Simulation summary

- ZnCdK₂P₂ in No. 51, temperature: 300: Boltzmann equation in PET-MAD, on a structure that the potential relaxed and DFT didn't MLIP-BTE ⟨κ_lat⟩ at 300 K 3.54 W/(m K), MLIP-BTE lattice thermal conductivity κL in the best-conducting direction at 300 K 4.84 W/(m K), lowest directional lattice thermal conductivity at 300 K from the Boltzmann transport equation with a machine-learning interatomic potential 1.59 W/(m K), max/min LTC anisotropy at 300 K (MLIP-BTE) 3.04, isotropic average of κl at 300 K in the absence of isotopic disorder (MLFF-based Boltzmann transport calculation) 3.66 W/(m K), MLIP-BTE average phonon linewidth normalized by frequency at 300 K 1.12 %
- NaWO2 in R-3m, temperature: 300: Boltzmann equation in PET-OMat, on a structure that the potential relaxed and DFT didn't MLIP-BTE ⟨κ_lat⟩ at 300 K 13.27 W/(m K), MLIP-BTE lattice thermal conductivity κL in the best-conducting direction at 300 K 18.58 W/(m K), lowest directional lattice thermal conductivity at 300 K from the Boltzmann transport equation with a machine-learning interatomic potential 2.65 W/(m K), max/min LTC anisotropy at 300 K (MLIP-BTE) 7.03, isotropic average of κl at 300 K in the absence of isotopic disorder (MLFF-based Boltzmann transport calculation) 13.40 W/(m K), MLIP-BTE average phonon linewidth normalized by frequency at 300 K 1.84 %
- Cu₂BaO₂ in No. 141, temperature: 300: Boltzmann equation in PET-MAD, on a structure that the potential relaxed and DFT didn't MLIP-BTE ⟨κ_lat⟩ at 300 K 2.45 W/(m K), MLIP-BTE lattice thermal conductivity κL in the best-conducting direction at 300 K 2.74 W/(m K), lowest directional lattice thermal conductivity at 300 K from the Boltzmann transport equation with a machine-learning interatomic potential 1.86 W/(m K), max/min LTC anisotropy at 300 K (MLIP-BTE) 1.47, isotropic average of κl at 300 K in the absence of isotopic disorder (MLFF-based Boltzmann transport calculation) 2.46 W/(m K), MLIP-BTE average phonon linewidth normalized by frequency at 300 K 4.64 %
- Ga₂CuO₄ in No. 74, temperature: 300: Boltzmann equation in PET-OMat, on a structure that the potential relaxed and DFT didn't MLIP-BTE ⟨κ_lat⟩ at 300 K 16.01 W/(m K), isotropic average of κl at 300 K in the absence of isotopic disorder (MLFF-based Boltzmann transport calculation) 16.18 W/(m K), MLIP-BTE average phonon linewidth normalized by frequency at 300 K 1.50 %, wave-like tunneling fraction of κL at 300 K from the Boltzmann transport equation with a machine learning potential 3.00 %, relative contribution of four-phonon processes to the scattering of heat-carrying modes at 300 K, from the Boltzmann transport equation with a machine-learned potential 4.0 %, thermal-conductivity-weighted median phonon mean free path at 300 K from the BTE with a machine-learning interatomic potential 81.5 nm